First-principles data

[MACE-MPA-0 (machine-learned potential)] Ge2Si3O10 in C2, #5: volume of the unit cell = 663.5 Å³, number of formula units Z = 2
[GGA-PBE] anatase HfO2: volume of the unit cell (Z = 4) = 172.4 Å³
[WC] BaSrSn2Se4 in P2/m: volume of the unit cell = 241.3 Å³, number of atoms in the cell = 8
[HSE] barium copper silver oxide Ba3Cu2AgO6 in C2/m, #12: volume of the unit cell = 375.9 Å³, number of atoms in the cell = 24
[LDA] calcium indium bromide CaInBr6 in Fm-3m, #225: volume of the unit cell (Z = 4) = 1257 Å³, volume per atom = 39.27 Å³
[GGA-PBEsol] CVMo in P2/m, #10: volume of the unit cell = 68.70 Å³, number of formula units Z = 2
[HSE] MoPd2Ir in Cmcm: volume of the unit cell (Z = 4) = 232.7 Å³
[r²SCAN] SrGa2 in P6/mmm: volume of the unit cell (3 atoms) = 77.07 Å³
[r²SCAN] HgTl2SiSe4 in I-42m, #121: volume of the unit cell (16 atoms) = 443.4 Å³, volume per atom = 27.71 Å³
[LDA] Cu2Ba2PAs in P-6m2, #187: volume of the unit cell = 136.1 Å³, number of formula units Z = 1
[PET-MAD-S 1.6+D3(BJ) (machine-learned potential)] Bi4STeSe4 in Cm, #8: volume of the unit cell (20 atoms) = 586.8 Å³, volume per atom = 29.34 Å³
[GGA-PBE] NaCl-type ZnS: volume of the unit cell (Z = 4) = 133.0 Å³
[PET-MAD-S 1.6 (machine-learned potential)] Ta4MoWC2N4 in Cm: volume of the unit cell = 272.9 Å³, number of formula units Z = 2
[r²SCAN] La2Rh15In2 intermetallic in R-3m, #166: volume of the unit cell (hexagonal axes, 57 atoms) = 943.4 Å³
[MACE-MPA-0 (machine-learned potential)] Sc3Ir2Ni intermetallic in Cmmm, #65: volume of the unit cell = 199.0 Å³, number of atoms in the cell = 12
[r2SCAN+rVV10] In4Te7Se3 in Pm, #6: volume of the unit cell = 456.8 Å³, number of atoms in the cell = 14, volume per atom = 32.63 Å³